{"formula": "beta-Si3N4", "sg": "P63/m", "case": "O on N's site next to P on Si's site", "xc": "HSE06", "remark": "some electrons of O_N–P_Si(-4) may be the host's own; O_N–P_Si(-4) may not be converged; shallow levels aren't counted", "most negative stable charge state [e]": -4}
{"formula": "hafnium zirconate", "sg": "Pc, monoclinic", "case": "W_Hf-La_Zr complex, modeled as an ordered alloy", "xc": "HSE06", "remark": "La_Zr–W_Hf(-7) may not be converged; some electrons of La_Zr–W_Hf(-7) may be the host's own; the host may rearrange around La_Zr–W_Hf(-7); shallow levels aren't counted", "most negative stable charge state [e]": -7}
{"formula": "zircon-type hafnium orthosilicate", "case": "Si_Hf-B_Si complex", "xc": "HSE06", "remark": "shallow levels aren't counted", "most negative stable charge state [e]": -3}
{"formula": "low quartz (silicon dioxide)", "case": "N_O-Ga_Si complex", "xc": "HSE06", "remark": "shallow levels aren't counted", "most negative stable charge state [e]": -2}
{"formula": "orthorhombic hafnium dioxide", "sg": "Pca21, orthorhombic", "case": "Y_Hf-Y_Hf complex", "xc": "HSE06", "remark": "shallow levels aren't counted", "most negative stable charge state [e]": -2}
{"formula": "β-Ga2O3", "sg": "C2/m", "case": "In on Ga's site next to interstitial O", "xc": "HSE06", "remark": "shallow levels aren't counted", "most negative stable charge state [e]": -2}
{"formula": "zinc(II) oxide", "case": "S_O-Cu_Zn complex", "xc": "HSE06", "remark": "Cu_Zn–S_O can rearrange into a lower defect; shallow levels aren't counted", "most negative stable charge state [e]": 0}
{"formula": "zircon-type ZrSiO4", "case": "H_i-Va_Si complex", "xc": "HSE06", "remark": "shallow levels aren't counted", "most negative stable charge state [e]": -3}